Calculated properties

monoclinic CrNaTeS4 (P2/m) | DFT (PBE) | volume of the unit cell: 167.2 Å³ | number of atoms in the cell: 7
orthorhombic ordered Mg0.75Cd0.25Pt (Fmmm) | DFT (PBEsol) | unit-cell volume (32 atoms): 502.4 Å³
Cs5AuAsP (R3m) | PET-OMAD-S (machine-learned potential) | unit cell volume (hexagonal axes, 24 atoms): 884.8 Å³
tetragonal Bi3O4F2 (P4_2/mnm) | r2SCAN+rVV10 | volume of the conventional unit cell (18 atoms): 305.5 Å³ | volume per atom: 16.97 Å³
tetragonal Ti4C3 (I4/mmm) | DFT (PBEsol) | cell volume V: 157.1 Å³ | number of formula units Z: 2
tetragonal VSiO4 (I4_1md) | r2SCAN+U | volume of the conventional unit cell (24 atoms): 210.0 Å³
tetragonal SnY2Te3 (P-4m2) | HSEsol | cell volume (6 atoms): 164.8 Å³
spinel Cr2CoO4 (Fd-3m) | DFT (r2SCAN) | unit cell volume: 575.1 Å³ | number of atoms in the cell: 56 | volume per atom: 10.27 Å³